[r2SCAN] AuHf in P4/nmm: volume per atom = 19 A^3/atom
[r2SCAN+rVV10] orthorhombic FeSe2(101) grown on monoclinic As2Se3(010): work of separation = 0.379 J/m2, shortest interatomic distance across the interface = 2.77 angstrom, interface dipole = 0.134 eV
[r2SCAN+rVV10] PrNdCl3 in C2/m: electron effective mass m* = 1.80 m₀
[r2SCAN] Al3MnSi2Y3 in P-62m: compression modulus = 90 GPa
[r2SCAN+rVV10] Cl3Cs8F3O in R-3m: convex hull distance ΔE_hull = 38 meV per atom, cohesive energy Ec = 3.36 eV atom⁻¹, ρ = 3.99 g/cc
[r2SCAN] BCZr2 in Cmcm: zirconium 4d density of states at the Fermi energy per eV per zirconium atom = 0.51, boron 2p density of states at the Fermi energy per eV per boron atom = 0.10, carbon 2p density of states at the Fermi energy per eV per carbon atom = 0.14
[r2SCAN] erbium(III) selenite (Er2(SeO3)3) in P-1: per-axis rms displacement of Er atoms from equilibrium at 0 K = 0.032 angstrom, per-axis rms displacement of Se atoms from equilibrium at 0 K = 0.039 angstrom, per-axis rms displacement of O atoms from equilibrium at 0 K = 0.064 angstrom
[PET-OMat-S (machine-learned potential)] HgZr4 in C2/m: compression modulus = 86 GPa
[r2SCAN] Cd3BeS4 in I-42m: highest piezoelectric coupling k² for thickness-longitudinal vibration = 0.9 %, maximum longitudinal piezoelectric strain coefficient = 4.2 pC/N, maximum longitudinal piezoelectric constant e33 = 0.28 C/m², max. clamped-film piezoelectric constant e31,f = 0.27 C/m², maximum longitudinal piezoelectric voltage coefficient = 51.0 mV m/N, maximum energy harvesting figure of merit e31,f²/ε = 0.9 GPa
[r2SCAN+rVV10] digallium triselenide (Ga2Se3) in C2/m: average Bader charge of Ga = 1.08 e, average Bader charge of Se = -0.72 e
[r2SCAN+U] Bi2MnTiO6 in R3, (01-15) surface: surface energy = 0.8 J/m2
[r2SCAN+rVV10] AcTe6Th in Amm2: unscreened Drude ħω_p = 5.52 eV, minimum unscreened plasma energy over polarizations = 0.23 eV, lowest plasmon energy ħω_pl = 15.60 eV, solar-weighted absorptance of an optically thick sample = 46 %, spectral width of the indefinite-permittivity range = 1.65 eV
[r2SCAN+rVV10] orthorhombic SrV2O6(100) grown on trigonal HfS2(0001): work of separation = 0.06 J/m2, shortest interatomic distance across the interface = 2.25 angstrom, interface dipole = -0.18 eV
[r2SCAN] NS3Sc8Se3 in R-3m: real part of the dielectric function at 633 nm = -3.3, imaginary permittivity ε″ at 633 nm = 10
[r2SCAN] Ge2HfZr2 in P4/mbm: closest Ge–Ge contact distance = 2.64 angstrom, closest Zr–Ge contact distance = 2.76 angstrom, closest Hf–Ge contact distance = 2.81 angstrom
[r2SCAN+rVV10] Na5CeSe4 in Immm: enthalpy of formation = -1.5 eV atom⁻¹
[r2SCAN] Cu3Sb4V2 in P63/mmc, (10-11) facet: surface energy = 0.9 J/m2
[r2SCAN] Cd2O14P4Si in C2/c: closest P–O contact distance = 1.49 angstrom, closest Si–O contact distance = 1.60 angstrom, closest Cd–O contact distance = 2.19 angstrom
[HSE06] TiNH in F-43m: volume per atom = 8 A^3/atom
[r2SCAN] F5InMg in C2/c, at T = 300 K: phonon frequency below which 50% of the heat is carried = 64 cm⁻¹, phonon frequency below which 90% of the heat is carried = 250 cm⁻¹
[r2SCAN] stannite CuGaSe4Zn2 in I-42m: compression modulus = 67 GPa
[r2SCAN] WCr3 in P4/mmm: principal component of the electric field gradient at the tungsten site = -9.09 ×10²¹ V/m², (Vxx − Vyy)/Vzz at the W site = 0.00
[r2SCAN] Mg4PtSn3 in P4/mmm: L* = 91, colour parameter a* = 0.00, CIELAB b* = 6, metric chroma C*ab = 6
[r2SCAN] AgAlBiCaY4 in P21/m, neutral bismuth vacancy (V_Bi): change in total supercell magnetisation on introducing a vacancy = 1.31 μB
[r2SCAN with HSE06 band edges] BaMgTe2O7 in Ama2, Te vacancy, site 4b at 0.25 0.43 0.26 (remark: further charges may be stable): ZPL position for electron capture by a center of charge +1 = 2.15 eV, Franck–Condon shift for electron capture at charge +1 = 0.93 eV, average vibrational quantum for electron capture by a centre of charge +1 = 75 meV, classical ΔEb for nonradiative electron capture at charge +1 = 0.40 eV, photoluminescence peak energy for radiative recombination of a conduction-band electron with the defect in charge state +1 = 1.22 eV, 300 K emission peak width (FWHM) for capture of a CBM electron by the +1 charge state = 0.66 eV
[r2SCAN+rVV10] Pd3Ag5 in Cmmm: magnetization M = 0.0 μ_B/atom
[HSE06 + SOC] CaBi6V4O20 in P-1, holes: peak τ-scaled power factor σS²/τ at 300 K = 8.9 ×10¹⁰ W/(m K² s), peak τ-scaled power factor σS²/τ at 600 K = 9.3 ×10¹⁰ W/(m K² s), peak τ-scaled power factor σS²/τ at 900 K = 9.2 ×10¹⁰ W/(m K² s)
[r2SCAN with HSE06 band edges] bridgmanite (MgSiO3) in Pnma, Li on Mg's site, in the growth that favours it most (remark: further charges may be stable): energy of defect formation with the Fermi level at the gap centre = -1.14 eV
[r2SCAN+U+rVV10] Ni5(TeO3)4Cl2 in C2/c: electron effective mass m* (in-plane) = 13 m₀, DOS effective mass md* of the conduction band = 8.2 m₀, electron effective density of states (Nc) at 300 K = 5.9e+20 per cm³, energy difference from the first conduction band to the next with the same spin = 0.11 eV, mh* = 8.9 m₀, in-plane hole effective mass = 6.2 m₀
[r2SCAN] KIO2F2 in Pca21: electron effective mass along [001] = 0.80 m₀, electron effective mass along [100] = 2.5 m₀, electron effective mass along [010] = 2.9 m₀
[r2SCAN+rVV10 with HSE06 band edges] cubic Ag(111)/cubic LaAlO3(110) interface (remark: this method failed a lab check: a barrier's change between two metals on one substrate): electron barrier height = 1.23 eV, hole barrier height = 3.64 eV
[PBEsol] Al2Mn in P4/mmm, parallel (FM) spin order: cell parameter a = 4.203 angstrom, lattice constant c = 2.636 angstrom, ρ = 3.884 g/cc, mean nearest-neighbour distance = 2.481 angstrom